Calculated properties

When Hfᵢ in alpha-NaFeO2-type SrHfN₂ (R-3m) is calculated with DFT-HSE06 (remark: further charges may be stable), the transition level ε(+1/0) measured from the VBM is 1.19 eV and the transition level ε(+1/0) measured down from the CBM is 0.00 eV.
We ran DFT-r2SCAN on Ta on Hf's site in amorphous HfAl2O5 (mean over sites) (remark: the same calculation in HSE06 failed its lab check; a learned potential made the glass) and found that its transition level ε(+1/0) measured from the VBM is 3.51 eV and its transition level ε(0/-1) measured from the VBM is 4.03 eV.
We ran r²SCAN with HSE06 band edges on Bi_{In} in bixbyite indium oxide (Wyckoff 24d, x = 0.28, y = 0, z = 0.25) (remark: further charges may be stable) and found that its transition level ε(+2/+1) measured from the VBM is 1.54 eV, its transition level ε(+2/+1) measured down from the CBM is 1.05 eV, its transition level ε(+1/0) measured from the VBM is 1.82 eV and its transition level ε(+1/0) measured down from the CBM is 0.78 eV.
When V_{F} in beta-yttrium fluorosulfide (Wyckoff position 2d (1/3, 2/3, 0.75)) is calculated with r²SCAN with HSE06 band edges (remark: The perfect crystal gains by a distortion that a defect or a carrier set off in another calculation, so it is probably unstable at 0 K, and these numbers are for the undistorted form), the transition level ε(+1/0) measured from the VBM is 3.53 eV and the transition level ε(+1/0) measured down from the CBM is 0.05 eV.
When the B_{Si}–Hf_{Si} center in alpha-quartz silica (P3₂21) is calculated with PBE0, the transition level ε(0/-1) measured from the VBM is 2.45 eV.
We ran DFT-HSE06 on Cu on Zn's site in ZnO (P63mc) (site 2b at 1/3 2/3 0.83) and found that its transition level ε(+1/0) measured from the VBM is 0.09 eV and its transition level ε(+1/0) measured down from the CBM is 2.35 eV.
We ran r²SCAN with HSE06 band edges on Ga_{Si} in BaRh₂Si₉ (C2/c) (Wyckoff site 8f, x = 0.0, y = 0.34, z = 0.52) and found that its transition level ε(0/-1) measured from the VBM is 0.00 eV and its transition level ε(0/-1) measured down from the CBM is 0.34 eV.
When Mn_{Sn} in K₂Au₂SnS₄ (P-1) is calculated with DFT-HSE06, the transition level ε(+1/0) measured from the VBM is 0.27 eV, the transition level ε(+1/0) measured down from the CBM is 2.40 eV, the transition level ε(0/-1) measured from the VBM is 0.84 eV, the transition level ε(0/-1) measured down from the CBM is 1.82 eV, the transition level ε(-1/-2) measured from the VBM is 1.78 eV and the transition level ε(-1/-2) measured down from the CBM is 0.89 eV.
When Al on Hf's site next to Mg on Hf's site in HfZrO4 (Pc) (an ordered alloy) is calculated with DFT-HSE06 (remark: the host may rearrange around Al_Hf–Mg_Hf(+1); a lower state of Al_Hf–Mg_Hf(+1) may be missing; the host may rearrange around Al_Hf–Mg_Hf(0)), the transition level ε(+1/0) measured from the VBM is 0.77 eV and the transition level ε(+1/0) measured down from the CBM is 4.81 eV.
We ran DD-RSH-CAM on As_{S} in β-gallium(II) sulfide (remark: further charges may be stable) and found that its transition level ε(0/-1) measured from the VBM is 0.82 eV and its transition level ε(0/-1) measured down from the CBM is 1.96 eV.
When S vacancy in YCuS2 (Pnma) (site 4c at 0.3 0.25 0.26) is calculated with r²SCAN with HSE06 band edges (remark: further charges may be stable), the transition level ε(+2/0) measured from the VBM is 1.31 eV and the transition level ε(+2/0) measured down from the CBM is 1.36 eV.
We ran DFT-HSE06 on N on Te's site in CaYCuTeSe2 (Cmcm) and found that its transition level ε(0/-1) measured from the VBM is 0.16 eV and its transition level ε(0/-1) measured down from the CBM is 1.31 eV.